Ga2Al6N4Sb3As in Cm
functional: DFT (r2SCAN)
shortest Sb nearest-neighbour distance: 2.701 Å
distance from antimony to the furthest atom in its first coordination sphere: 2.999 Å